DFT results

crystal; space group; system; method; remark; result; experimental value
ZnMnCrS4; Imma; at 600 K; DFT (r2SCAN); "metallic, and in good metals electrons carry most of the heat; the lattice part leaves out scattering by electrons, so may be too high"; "κL ∥ a (within one 100 nm grain) 2.7 W m⁻¹ K⁻¹; lattice thermal conductivity along the b axis within a single 100 nm grain 3.3 W m⁻¹ K⁻¹; c-axis κph within one 100 nm crystallite 2.9 W m⁻¹ K⁻¹"; -
scandium platinum antimonide ScPt9Sb2; P4/mmm; -; DFT (r2SCAN); -; "CIE L* 81; a* -3; yellowness (b*) -1; chroma in the CIE L*a*b* colour space 3"; -
titanium tin carbide Ti6Sn2C; Fm-3m; -; DFT (r2SCAN); -; "main component Vzz of the EFG tensor at Ti -9.22 ×10²¹ V/m²; (Vxx − Vyy)/Vzz at the Ti site 0.00; magnitude of e²qQ/h at the Ti site 55.1 MHz; highest nuclear quadrupole resonance frequency of titanium 11.8 MHz; main component Vzz of the EFG tensor at Sn 0.00 ×10²¹ V/m²; main component Vzz of the EFG tensor at C 0.00 ×10²¹ V/m²"; -
lithium thallium iodide LiTl4I5; R-3m; -; r²SCAN shifted to the HSE06 gap + spin-orbit coupling; -; "computed absorption threshold measured from the band-gap energy 0.55 eV; direct optical absorption onset E_onset at 10 μm⁻¹ 3.09 eV; direct contribution to the absorption coefficient at 589 nm 0.00 per μm; ideal PCE at 0.5 μm absorber thickness (direct transitions only) 10.4 %"; -
face-centered cubic Au; -; +1.5% uniaxial strain along [111]; r²SCAN+D4; doubtful: the k-mesh, or the interpolation on it, may be too coarse; "strain energy -0.068 meV/atom; uniaxial stress (tension positive) 0.541 GPa"; -
cesium gold hydride Cs2AuH5; I4mm; -; hybrid DFT (HSE06); -; "lattice parameter a 6.316 angstrom; c-axis lattice parameter 9.470 angstrom; density 4.113 g/cm3; mean distance to the closest neighbouring atom 2.059 angstrom; d_min(Cs–first shell) 3.174 angstrom; maximum distance from Cs to its first-shell neighbors 3.342 angstrom"; -
strontium iron ruthenium oxide Sr4Fe3RuO12; P4/mmm; -; r²SCAN+U; -; D(EF) 0.053 per eV per atom; -
Gd6MgSi2S14; P3; -; DFT (r2SCAN); -; "energy above hull (E_hull) 0.0 meV/atom; atomisation energy per atom 5.24 eV/atom; density 5.00 g/cm3"; -
intermetallic WCr7; R-3m; -; DFT (r2SCAN); -; "average Bader charge of W -0.71 e; average Bader charge of Cr 0.10 e"; -
cesium palladium sulfide Cs2Pd3S4; Fmmm; at 300 K; r²SCAN+rVV10; -; "κ-weighted median phonon group velocity for transport along the most conductive direction 1.4 km/s; median heat-carrier lifetime in the most thermally conductive direction 8.3 ps"; -
intermetallic Ru3PtAl4; R-3m; -; DFT (r2SCAN); metallic, and in good metals electrons carry most of the heat; "bulk-to-shear modulus ratio 1.68; longitudinal wave speed cL 6.50 km/s; shear-wave speed cs 3.74 km/s; average sound velocity 4.16 km/s; Debye temperature (ΘD) 522 K; glass limit of κ_lat 1.4 W m⁻¹ K⁻¹"; -
copper beryllium gallium selenide CuBeGaSe3; Cm; at 300 K; DFT (r2SCAN); -; "median MFP of heat-carrying phonons 160 nm; median phonon group velocity (heat-carrying modes) 2.5 km/s; median phonon lifetime (heat-carrying modes) 51 ps"; -
gold selenide AuSe; C2/m; -; LAK; -; E_form -0.21 eV/atom; formation enthalpy = -9.008 kJ/mol
magnesium scandium nitride MgSc5N6; C2/m; (010)-oriented surface, 4.7 Å film; r²SCAN+rVV10; -; computed band gap Eg 0.00 eV; -
CaMgAsI; R-3m; -; r²SCAN+rVV10; -; "arsenic 4s occupation number per atom 1.8; mean energy of the filled arsenic 4s states measured from the valence band edge -9.71 eV; arsenic 4p occupation number per atom 5.0; mean energy of the filled arsenic 4p states measured from the valence band edge -1.55 eV; iodine 5p occupation number per atom 5.7; mean energy of the filled iodine 5p states measured from the valence band edge -2.05 eV"; -
calcium bismuth ruthenium oxide CaBi2RuO8; P2/m; -; DFT (r2SCAN); -; bulk modulus K 134 GPa; -